We ran DFT (PBEsol) on In3As2Sb [P3m1, No. 156] and found that its cell volume V is 182.0 Å³ and its number of formula units Z is 1.
When Gd2O2Te [I4/mmm, No. 139] is calculated with DFT (PBEsol), the unit cell volume (10 atoms) is 191.7 Å³.
When SrBiSe2 [P4/mmm, No. 123] is calculated with r2SCAN+rVV10, the unit cell volume is 117.7 Å³ and the number of atoms in the cell is 4.
We ran DFT (PBEsol) on CoCu6 [R-3] and found that its unit cell volume (hexagonal axes, 21 atoms) is 234.8 Å³.
When SnO [F-43m, No. 216] is calculated with DFT-LDA, the volume of the conventional unit cell (Z = 4) is 155.9 Å³.
When Sn2SeS [P4/mmm, No. 123] is calculated with r2SCAN+rVV10, the unit cell volume (4 atoms) is 102.1 Å³.
We ran DFT-LDA on In2GaP2As [I4mm] and found that its unit cell volume (Z = 2) is 237.5 Å³ and its volume per atom is 19.79 Å³.
When SnSi3Ge4 [Pm] is calculated with PET-OMat-S (machine-learned potential), the volume of the unit cell (8 atoms) is 190.6 Å³.
We ran rev-vdW-DF2 on PbSi2C2Sn [P3m1, No. 156] and found that its volume of the unit cell is 101.2 Å³ and its number of atoms in the cell is 6.
We ran r2SCAN meta-GGA on orthorhombic ScRuSi and found that its unit cell volume is 191.4 Å³ and its number of formula units Z is 4.
We ran r2SCAN meta-GGA on Ag2BiZn2AlTe2O12 [I4_1/acd, No. 142] and found that its unit cell volume (160 atoms) is 2029 Å³ and its volume per atom is 12.68 Å³.
When HfNbF6 [Fm-3m] is calculated with vdW-DF3-opt2 (remark: doubtful: a missing or small moment may come from starting with too little spin, or none), the cell volume is 570.1 Å³ and the number of atoms in the cell is 32.
When Ba2Ir3Pt [C2/c, No. 15] is calculated with DFT (PBEsol), the cell volume V is 479.1 Å³ and the number of atoms in the cell is 24.
We ran DFT (PBEsol) on B12GeC2 [Cm, No. 8] and found that its conventional cell volume (Z = 2) is 240.4 Å³ and its volume per atom is 8.014 Å³.
We ran r2SCAN meta-GGA on Sc2Co3Cu2Au2 [Fmm2, No. 42] and found that its unit cell volume (36 atoms) is 524.1 Å³.
We ran r2SCAN meta-GGA on MgZn5O6 [P31m] and found that its unit-cell volume (12 atoms) is 141.7 Å³ and its volume per atom is 11.81 Å³.